Pr$_{5}$Os$_{2}$Ag (I4/mcm, #140) by Meep, on r²SCAN → image contrast of the mask's dense lines 93.1 %, mask ΔBF between two pitches 12.4 nm
Y4Sb3 (I-43d) by Meep, on r²SCAN+rVV10 → image contrast of the mask's dense lines 93.6 %, mask ΔBF between two pitches 7.6 nm
BeTa$_{4}$Se$_{8}$ (F$\bar{4}$3m, #216) by Meep, on r²SCAN with the gap of HSE06 → image contrast of the mask's dense lines 96.2 %, mask ΔBF between two pitches 4.8 nm
Ba2Cu3Ge5 (Ibam) by Meep, on r²SCAN → image contrast of the mask's dense lines 92.7 %, mask ΔBF between two pitches 11.1 nm
Ti$_{7}$W$_{8}$ (P4$_{2}$/mnm, #136) by Meep, on r²SCAN → image contrast of the mask's dense lines 91.0 %, mask ΔBF between two pitches 12.2 nm